DFT results

Within HSE06 + SOC, electrons in YInO3 [Pnma] is found to have a Seebeck coefficient α for a doping density of 1e+18/cm³ at 300 K of -368 μV K⁻¹, a Seebeck coefficient α for a doping density of 1e+19/cm³ at 300 K of -181 μV K⁻¹ and a Seebeck coefficient α for a doping density of 1e+20/cm³ at 300 K of -53 μV K⁻¹.
Within DFT-r2SCAN, a Ti3Bi gate electrode on a-ZrO2 (remark: a learned potential made the glass) is found to have a metal work function after separation from the dielectric of 3.482 eV and an unrelaxed W_ad of 2.109 J/m2.
CaNiAl9 [P63/mmc] was studied in DFT-r2SCAN, where its pressure derivative of the highest mode frequency equals 5.6 cm-1/GPa, its Grüneisen parameter of the highest-frequency mode equals 1.23, its minimum mode Grüneisen parameter for frequencies at or above 50 cm-1 equals 0.73 and its bulk modulus equals 79 GPa.
Sr6CdHfB6O18 [R-3] was studied in DFT-HSE06, where its calculated minimum direct band gap equals 6.09 eV and its calculated E_gap with SO coupling equals 6.01 eV.